Compound; Space group; Functional; Result
YBiSbO4Br; I4/mmm; PBEsol; "volume of the unit cell 523.6 Å³; number of formula units Z 4"
KNa2Sn2Br7; Imm2; r2SCAN+rVV10; "volume of the unit cell (24 atoms) 793.7 Å³; volume per atom 33.07 Å³"
TaP; I4_1md; r2SCAN; "volume of the unit cell 125.9 Å³; number of atoms in the cell 8; volume per atom 15.74 Å³"
TaNbBi2O10; Amm2; r2SCAN+D3(BJ); "volume of the unit cell 500.6 Å³; number of formula units Z 2; volume per atom 17.88 Å³"
Ga2S2Se; Cc; PBE; "volume of the unit cell 476.6 Å³; number of formula units Z 4; volume per atom 23.83 Å³"
InBi; P4/nmm; optB88-vdW; "volume of the unit cell 129.7 Å³; number of atoms in the cell 4"
SrSn2Sb2; P-3m1; r2SCAN; "volume of the unit cell 170.1 Å³; number of formula units Z 1"
CaCu2SiSe3Te; Ama2; PET-MAD-S 1.6 (machine-learned potential); volume of the unit cell (32 atoms) 777.3 Å³
Sc3CuGa5; P-62m; HISS+SOC; "volume of the unit cell 152.9 Å³; number of atoms in the cell 9"
Cs2BaCdCl6; Fm-3m; r2SCAN+rVV10; volume of the unit cell (40 atoms) 1369 Å³
CaMg2Bi2; P-3m1; PET-OMat-S+D3(BJ) (machine-learned potential); "volume of the unit cell (5 atoms) 146.5 Å³; volume per atom 29.30 Å³"
PtAl3; C2/m; PBEsol; volume of the unit cell (Z = 2) 121.7 Å³